formula; space group; theory; result
1T-ZrTe2; -; r2SCAN+D4; "cell volume V 94.59 Å³; number of formula units Z 1"
B2 IrGa; -; LDA; cell volume V (Z = 1) 26.94 Å³
Hg1 Lu1 Te3 Tl1; Cmcm; r2SCAN+rVV10; "cell volume V (24 atoms) 759.1 Å³; volume per atom 31.63 Å³"
Fe3 Ni2 Pt4; Imm2; PBEsol; "cell volume V 233.3 Å³; number of atoms in the cell 18"
Cd1 Cu4 Mg1 P4; C2/m; MACE-MPA-0 (machine-learned potential); "cell volume V 329.3 Å³; number of formula units Z 2; volume per atom 16.47 Å³"
TcO2; P42/mnm; PBEsol; "cell volume V 62.21 Å³; number of formula units Z 2; volume per atom 10.37 Å³"
BaSrAg2Au2Sn2Se8; P2; r2SCAN; "cell volume V 457.5 Å³; number of formula units Z 1"
hexachlorobenzene (C6Cl6); -; rVV10; "cell volume V (Z = 2) 430.3 Å³; volume per atom 17.93 Å³"